According to r2SCAN+rVV10 with HSE06 band edges, the trigonal Ge2Sb2Te5(0001)/monoclinic BiVO4(010) heterojunction has an E_v(film) - E_v(substrate) of 2.70 eV and an E_c(film) - E_c(substrate) of -0.103 eV. According to r2SCAN+rVV10 with HSE06 band edges, the tetragonal BaSrTi2O6(110) [perovskite (100)]/rhombohedral BiI3(01-12) heterojunction has an E_v(film) - E_v(substrate) of -1.73 eV. At the r2SCAN+rVV10 with HSE06 band edges level, the cubic AlAs(110)/cubic Ba2MgWO6(100) heterojunction, coincidence cell 3 shows an E_v(film) - E_v(substrate) of 3.22 eV and an E_c(film) - E_c(substrate) of 0.915 eV. According to r2SCAN+rVV10 with HSE06 band edges, the tetragonal CuInS2(101)/cubic InP(110) heterojunction has an E_v(film) - E_v(substrate) of 0.144 eV and an E_c(film) - E_c(substrate) of -0.0500 eV. At the r2SCAN+rVV10 with HSE06 band edges level, the tetragonal AgAlSe2(101)/cubic Gd3Ga5O12(110) heterojunction (remark: 4f levels left out) shows an E_v(film) - E_v(substrate) of 2.55 eV and an E_c(film) - E_c(substrate) of -0.34 eV. At the r2SCAN+rVV10 with dielectric-dependent hybrid r2SCAN band edges level, the cubic ZnS(110)/tetragonal CuAlSe2(110) heterojunction shows an E_v(film) - E_v(substrate) of -1.29 eV. According to r2SCAN+rVV10, the tetragonal CdZnTe2(100) [zincblende (110)]/chalcopyrite ZnSnSb2(110) heterojunction (remark: not checked against measurements) has an E_v(film) - E_v(substrate) of -0.70 eV and an E_c(film) - E_c(substrate) of 0.36 eV. At the r2SCAN+rVV10 with HSE06 band edges level, the apatite Ca5P3O12F(11-20)/rhombohedral InSe(0001) heterojunction shows an E_v(film) - E_v(substrate) of -1.67 eV and an E_c(film) - E_c(substrate) of 4.75 eV. According to r2SCAN+rVV10 with HSE06 band edges, the orthorhombic Au2O3(110)/rhombohedral KTbS2(10-14) heterojunction (remark: 4f levels left out) has an E_v(film) - E_v(substrate) of -0.31 eV and an E_c(film) - E_c(substrate) of -0.95 eV. At the r2SCAN+rVV10 with HSE06 band edges level, the orthorhombic CuSbS2(001)/cubic Si(100) heterojunction shows an E_v(film) - E_v(substrate) of -0.0715 eV and an E_c(film) - E_c(substrate) of 0.452 eV. At the r2SCAN+rVV10 with HSE06 band edges level, the cubic SiGe(110)/orthorhombic CsO(011) heterojunction shows an E_v(film) - E_v(substrate) of 0.705 eV and an E_c(film) - E_c(substrate) of -1.51 eV. At the r2SCAN+rVV10 with HSE06 band edges level, P21/m TiS3(001) on R32 Ga7Te10(01-12) shows an E_v(film) - E_v(substrate) of 0.51 eV and an E_c(film) - E_c(substrate) of 0.11 eV. At the r2SCAN+rVV10 with HSE06 band edges level, the tetragonal HfO2(001)/tetragonal LiOH(001) heterojunction shows an E_v(film) - E_v(substrate) of 0.62 eV and an E_c(film) - E_c(substrate) of 0.74 eV. At the r2SCAN+rVV10 level, the tetragonal ZnGeP2(110)/tetragonal CuInS2(110) heterojunction (remark: not checked against measurements) shows an E_v(film) - E_v(substrate) of -0.16 eV and an E_c(film) - E_c(substrate) of 0.89 eV. According to r2SCAN+rVV10 with HSE06 band edges, the orthorhombic AlGaN2(100) [wurtzite (11-20)]/orthorhombic Ta3N5(110) heterojunction has an E_v(film) - E_v(substrate) of -0.21 eV and an E_c(film) - E_c(substrate) of 1.95 eV. At the r2SCAN+rVV10 with HSE06 band edges level, the orthorhombic Sc2Se3(001)/half-Heusler TaRuSb(110) heterojunction shows an E_v(film) - E_v(substrate) of -0.44 eV and an E_c(film) - E_c(substrate) of -0.44 eV.